Calculated properties

Task: estimate the r²SCAN result for Y4Ti3O12 (P-1).
Answer: convex hull distance ΔE_hull 57 meV atom⁻¹, cohesive energy 7.04 eV atom⁻¹ and mass density 4.79 g cm⁻³

Task: estimate the GGA-PBEsol result for Al6ZrSn (Amm2).
Answer: formation enthalpy -0.12 eV atom⁻¹